DFT results

hexagonal ZnMn4C2As (No. 187) / r2SCAN meta-GGA / field gradient Vzz (Zn): -6.83 ×10²¹ V/m² / field gradient's asymmetry (Zn): 0.00 / quadrupole coupling size (Zn): 20.2 MHz / highest NQR line (Zn): 6.05 MHz / field gradient Vzz (C): 0.53 ×10²¹ V/m² / field gradient's asymmetry (C): 0.00